Computed values

We ran r²SCAN on La2Pd8P [No. 38] and found that its unscreened plasma energy of the conduction electrons is 2.94 eV, its smallest principal value of unscreened ħω_p is 2.14 eV, its plasmonic FOM (−Re ε/Im ε) at 633 nm is 0.07, its total solar absorptance of an opaque surface is 42 %, its fraction of daylight transmitted by a 10-nm-thick film is 21 % and its width of the hyperbolic region is 0.00 eV.
We ran r²SCAN on FeCo2Zn [No. 123] and found that its unscreened plasma energy of the conduction electrons is 4.18 eV, its smallest principal value of unscreened ħω_p is 2.51 eV, its energy of the lowest plasmon mode is 14.88 eV, its total solar absorptance of an opaque surface is 40 %, its fraction of daylight transmitted by a 10-nm-thick film is 13 % and its width of the hyperbolic region is 0.00 eV.
When YSc4Al5 [No. 123] is calculated with r²SCAN, the unscreened plasma energy of the conduction electrons is 3.32 eV, the smallest principal value of unscreened ħω_p is 2.88 eV, the energy of the lowest plasmon mode is 14.33 eV, the plasmonic FOM (−Re ε/Im ε) at 633 nm is 0.05, the total solar absorptance of an opaque surface is 43 % and the fraction of daylight transmitted by a 10-nm-thick film is 17 %.
When BaIr2Ga9 [No. 191] is calculated with r²SCAN, the unscreened plasma energy of the conduction electrons is 3.14 eV, the smallest principal value of unscreened ħω_p is 2.93 eV, the energy of the lowest plasmon mode is 13.83 eV, the total solar absorptance of an opaque surface is 44 %, the fraction of daylight transmitted by a 10-nm-thick film is 13 % and the width of the hyperbolic region is 0.00 eV.
When YScAsSe [No. 160] is calculated with r²SCAN, the unscreened plasma energy of the conduction electrons is 3.10 eV, the smallest principal value of unscreened ħω_p is 1.51 eV, the energy of the lowest plasmon mode is 17.00 eV, the interband absorption edge is 0.81 eV, the total solar absorptance of an opaque surface is 64 % and the fraction of daylight transmitted by a 10-nm-thick film is 57 %.
When Rh3PtSn4 [No. 6] is calculated with r²SCAN, the unscreened plasma energy of the conduction electrons is 5.08 eV, the smallest principal value of unscreened ħω_p is 3.28 eV, the energy of the lowest plasmon mode is 15.67 eV, the plasmonic FOM (−Re ε/Im ε) at 633 nm is 0.15, the total solar absorptance of an opaque surface is 43 % and the fraction of daylight transmitted by a 10-nm-thick film is 30 %.
When TmNi3Ga2 [No. 191] is calculated with r²SCAN, the unscreened plasma energy of the conduction electrons is 4.20 eV, the smallest principal value of unscreened ħω_p is 2.20 eV, the energy of the lowest plasmon mode is 15.21 eV, the plasmonic FOM (−Re ε/Im ε) at 633 nm is 0.36, the total solar absorptance of an opaque surface is 39 % and the fraction of daylight transmitted by a 10-nm-thick film is 30 %.
We ran r²SCAN on CaLaCu [No. 63] and found that its unscreened plasma energy of the conduction electrons is 3.03 eV, its smallest principal value of unscreened ħω_p is 2.72 eV, its energy of the lowest plasmon mode is 10.31 eV, its plasmonic FOM (−Re ε/Im ε) at 633 nm is 0.82, its total solar absorptance of an opaque surface is 37 % and its fraction of daylight transmitted by a 10-nm-thick film is 47 %.
When Zn17In2 [No. 166] is calculated with r²SCAN, the unscreened plasma energy of the conduction electrons is 7.06 eV, the smallest principal value of unscreened ħω_p is 6.53 eV, the energy of the lowest plasmon mode is 11.63 eV, the plasmonic FOM (−Re ε/Im ε) at 633 nm is 1.6, the total solar absorptance of an opaque surface is 13 % and the fraction of daylight transmitted by a 10-nm-thick film is 11 %.
We ran r²SCAN on LaPd2Sn2 [No. 11] and found that its unscreened plasma energy of the conduction electrons is 4.58 eV, its smallest principal value of unscreened ħω_p is 3.62 eV, its energy of the lowest plasmon mode is 12.27 eV, its plasmonic FOM (−Re ε/Im ε) at 633 nm is 0.44, its total solar absorptance of an opaque surface is 41 % and its fraction of daylight transmitted by a 10-nm-thick film is 41 %.
We ran r²SCAN on HoZn3 [No. 62] and found that its unscreened plasma energy of the conduction electrons is 3.81 eV, its smallest principal value of unscreened ħω_p is 3.24 eV, its energy of the lowest plasmon mode is 13.64 eV, its plasmonic FOM (−Re ε/Im ε) at 633 nm is 0.10, its total solar absorptance of an opaque surface is 39 % and its fraction of daylight transmitted by a 10-nm-thick film is 22 %.
We ran r²SCAN on Nd2Pd3Ge5 [No. 72] and found that its unscreened plasma energy of the conduction electrons is 3.26 eV, its smallest principal value of unscreened ħω_p is 2.50 eV, its energy of the lowest plasmon mode is 15.30 eV, its plasmonic FOM (−Re ε/Im ε) at 633 nm is 0.06, its total solar absorptance of an opaque surface is 41 % and its fraction of daylight transmitted by a 10-nm-thick film is 25 %.